DFT results

Ta4C2SeS3 in Pm by r2SCAN+D3(BJ) => cell volume (10 atoms) 162.3 Å³, volume per atom 16.23 Å³
Sb2SeTe2 in R3m by PET-MAD-S 1.6+D3(BJ) (machine-learned potential) => volume of the unit cell (hexagonal axes, 15 atoms) 460.0 Å³, volume per atom 30.67 Å³
monoclinic Sn3SiO8 in P2/m by vdW-DF3-opt1 => conventional cell volume (12 atoms) 134.1 Å³
Ni2PtAg3Bi6 in R-3 by HSE06 hybrid DFT => volume of the conventional unit cell (hexagonal axes, 36 atoms) 835.4 Å³
trigonal ScBN2 in P3m1 by MACE-MPA-0 (machine-learned potential) => volume of the unit cell 39.90 Å³, number of formula units Z 1
orthorhombic TaWCr2P4 in Amm2 by r2SCAN meta-GGA => unit cell volume (16 atoms) 219.2 Å³
orthorhombic TaNb2AsP2 in Imm2 by SG4 => cell volume (Z = 4) 383.4 Å³
monoclinic BaAu4Ga in C2/m by r2SCAN meta-GGA => unit cell volume 539.0 Å³, number of formula units Z 4, volume per atom 22.46 Å³
monoclinic PbHgGa2I8 in C2/m by r2SCAN+rVV10 => unit-cell volume (24 atoms) 1015 Å³
tetragonal Sr2HgGe in I4/mmm by DFT-LDA => volume of the conventional unit cell (Z = 2) 219.4 Å³
trigonal SnSbTe in P-3m1 by r2SCAN+rVV10 => unit cell volume (Z = 2) 194.6 Å³, volume per atom 32.44 Å³
trigonal NiPd7Pt4 in P-3m1 by r2SCAN meta-GGA => volume of the unit cell (12 atoms) 177.2 Å³